Al2SbAs (space group No. 156) was studied in r2SCAN+rVV10, where its unit cell volume equals 103.4 Å³ and its number of formula units Z equals 1.
Rb2Cd3O4 (space group C2/c) was studied in r²SCAN, where its unit cell volume (36 atoms) equals 677.2 Å³.
Within PBE, Sr2TeCl2 (space group No. 72) is found to have a unit cell volume (Z = 4) of 813.6 Å³ and a volume per atom of 40.68 Å³.
Within r²SCAN, Ca2MgNi4P3 (space group P-4m2) is found to have a unit cell volume (Z = 1) of 148.3 Å³ and a volume per atom of 14.83 Å³.
RbSeO2F (space group Pnma) was studied in r2SCAN+rVV10, where its unit cell volume (20 atoms) equals 357.4 Å³.
Within HISS, Al3Pt2U (space group No. 191) (remark: not the ground state; doubtful) is found to have a unit cell volume of 106.3 Å³ and a number of atoms in the cell of 6.
Within PBE, ordered TiGa0.5Al0.5 (space group No. 123) is found to have a unit cell volume (4 atoms) of 63.91 Å³.
Within r²SCAN, GaCsS2-mC16 is found to have a unit cell volume of 505.8 Å³ and a number of atoms in the cell of 16.
Within r²SCAN, Fe3ScB2 (space group No. 191) (remark: doubtful) is found to have a unit cell volume (Z = 1) of 64.28 Å³.
InMn2Ta (space group No. 123) was studied in PET-OMat-S (machine-learned potential), where its unit cell volume equals 63.44 Å³, its number of formula units Z equals 1 and its volume per atom equals 15.86 Å³.
Within rev-vdW-DF2, 2H-WSe2 is found to have a unit cell volume of 123.7 Å³, a number of formula units Z of 2 and a volume per atom of 20.61 Å³.
Within r²SCAN, SnInTlZnP4 (space group No. 82) is found to have a unit cell volume of 392.9 Å³, a number of formula units Z of 2 and a volume per atom of 24.55 Å³.
Heusler TiFe2Ge was studied in r²SCAN, where its unit cell volume equals 188.6 Å³ and its number of atoms in the cell equals 16.
Within PBE, Sn4Fe4Y3 (space group No. 71) is found to have a unit cell volume of 457.8 Å³ and a number of atoms in the cell of 22.
Within MACE-MPA-0 (machine-learned potential), Si3C2Sn (space group No. 36) is found to have a unit cell volume of 350.8 Å³ and a number of formula units Z of 4.
Ni2NbSi2 (space group No. 69) was studied in HISS, where its unit cell volume equals 249.5 Å³ and its number of formula units Z equals 4.
AuTa (space group No. 67) was studied in r²SCAN, where its unit cell volume equals 141.1 Å³ and its number of formula units Z equals 4.
W5Nb2 (space group No. 166) was studied in r²SCAN, where its unit cell volume (hexagonal axes, 21 atoms) equals 344.6 Å³.
ordered ZnTe0.5Se0.5 (space group No. 156) was studied in MACE-MPA-0 (machine-learned potential), where its unit cell volume equals 214.3 Å³, its number of atoms in the cell equals 8 and its volume per atom equals 26.78 Å³.
Within r2SCAN+SOC, VCsCl6 (space group No. 166) is found to have a unit cell volume (hexagonal axes, 24 atoms) of 726.1 Å³.
Within MACE-MPA-0 (machine-learned potential), ZnBaSi (space group No. 194) is found to have a unit cell volume of 164.5 Å³ and a number of atoms in the cell of 6.
Within r²SCAN, BaEu2ZnO5 (space group Pnma) is found to have a unit cell volume of 520.9 Å³ and a number of formula units Z of 4.
Rh2YMgSi2 (space group No. 164) was studied in LDA, where its unit cell volume equals 96.53 Å³ and its number of formula units Z equals 1.
Within MACE-MPA-0 (machine-learned potential), Ni2SrSiGe (space group No. 42) is found to have a unit cell volume of 349.9 Å³ and a number of formula units Z of 4.